crystal	space group	system	functional	remark	result
Ra2Mn3CuAs3Te	P4/nmm	-	r2SCAN	-	atomic volume 25.0 A^3/atom
NaIr$_{4}$Sb$_{12}$	#204	-	r2SCAN	-	density 9.07 g/cc; energy above the convex hull of competing phases 20 meV atom⁻¹; cohesion energy 3.91 eV per atom; N(E$_{F}$) 0.29 per eV per atom
CaPd$_{2}$PtB	#123	-	r2SCAN	-	DOS(E$_{F}$) 0.56 per eV per atom
ZnPdF$_{6}$	#148	Zn-site In	r²SCAN with HSE06 band edges	further charges may be stable	number of unpaired electrons in the +1 charge state 0.00; number of unpaired electrons in the 0 charge state 1